mBJ run on MgZn2SeTe2 [P3m1] finished: hole mass (harmonic mean over directions) = 0.428 m_e
HSE06 run on Ba2CaF6 [Immm], fluorine self-interstitial (F(i)) finished: transition level above valence band (+1/0) = 0.95 eV, transition level below conduction band (+1/0) = 7.71 eV, transition level above valence band (0/-1) = 1.24 eV, transition level below conduction band (0/-1) = 7.42 eV
GW (G0W0@r²SCAN) run on Mg2ZnSe2Te [I-4m2], +1.12% shear strain between [100] and [001] finished: calculated band gap = 3.18 eV
r²SCAN run on Sr2Si5N8 [Pmn21], (001) slab, Si termination above Sr finished: mean surface energy = 2.30 J/m², mean tensile surface stress averaged over directions = 0.1 N/m
HSE06 run on Cu2Al2Te3Se [C2], fluorine incorporated on the selenium sublattice (FSe) finished: transition level above valence band (+1/-1) = 1.21 eV, transition level below conduction band (+1/-1) = 0.83 eV
r²SCAN+rVV10 run on P-43m Cu3VSe4(100) on C2/m Al2O3(100) finished: shortest distance across = 1.93 Å
r²SCAN+U run on CuNiPt2O6 [Cmmm] finished: formation energy = -0.80 eV/atom
r²SCAN run on Cu2CoGa [P4/mmm] finished: elastic constant (C11) = 197 GPa, elastic constant (C12) = 147 GPa, elastic constant (C13) = 131 GPa, elastic constant (C33) = 207 GPa, elastic constant (C44) = 92.0 GPa, elastic constant (C66) = 105 GPa